crystal	symmetry	system	lab value	functional	result
ordered In0.25Ga0.75N	No. 215	-	-	SevenNet-l3i5+D3(BJ) (machine-learned potential)	heat of formation -0.42 eV atom⁻¹
LiOH	P4/nmm	-	-	DFT-HSE06	calculated direct gap E_g^dir 5.94 eV
CeYNp2O6	Pm	-	-	DFT-r2SCAN	calculated density 8.83 g/cm^3; signed distance to the hull of all other phases (positive above) 46 meV/atom; E_coh per atom 6.92 eV atom⁻¹
intermetallic NiHg	No. 221	-	-	DFT-r2SCAN	heat of formation 0.23 eV atom⁻¹
Sr4Re7O28Cl	P1	no spin	-	DFT-r2SCAN	heat of formation -2.20 eV atom⁻¹
Zr3CdAl	Cmmm	-	-	PBEsol with the coupling to phonons	γ 13.40 mJ/(mol K²)
ordered Ge0.75Si0.25	No. 115	ε_biax = +1.5% in the (001) plane	-	PBE0	calculated smallest valence-to-conduction band gap at the same k-point 1.611 eV
SrBC3N3	R-3c	-	-	r2SCAN, of the electrons alone, at long wavelengths	index of refraction (n) 2.030; linear birefringence 0.329
titanium cobalt boride (Ti3Co5B2)	No. 127	-	-	DFT-PBE	magnetic moment 0.00 μB/atom
intermetallic ScCu	No. 221	in the ScAu lattice	-	PET-OMAD-S (machine-learned potential)	shear modulus (VRH average) 30.82 GPa; aggregate Young's modulus Y (VRH) 78.08 GPa; elastic stiffness c11 88.22 GPa; elastic stiffness c12 39.54 GPa; elastic stiffness c44 36.10 GPa; Poisson's ratio (Voigt–Reuss–Hill average) 0.267
Sc2SeS2	C2/m	(131) surface	-	band alignment in G0W0 (on r2SCAN's bands)	surface ionization energy (G0W0) 6.17 eV; surface one-shot GW electron affinity at the most stable facet 4.21 eV
vanadium cobalt boride (VCoB3)	No. 63	-	-	DFT-r2SCAN	magnetic moment 0.00 μB/atom
elpasolite cesium sodium gadolinium chloride	-	-	-	r2SCAN+rVV10	ΔE_hydrolysis (to HCl) 0.32 eV per H₂O
manganese gallium carbide (Mn3GaC)	No. 221	-	saturation moment per atom = 0.852 μB (cubic perovskite, ferromagnetic cubic phase)	DFT-r2SCAN	magnetic moment 0.00 μB/atom
intermetallic ThPt2Al2	No. 139	-	-	DFT-PBE	calculated density 11.51 g/cm^3; signed distance to the hull of all other phases (positive above) -17 meV/atom; E_coh per atom 5.94 eV atom⁻¹; density of states at the Fermi level 0.68 per eV per atom
LaOHSe	P4/nmm	-	-	DFT-r2SCAN	magnetic moment 0.00 μB/atom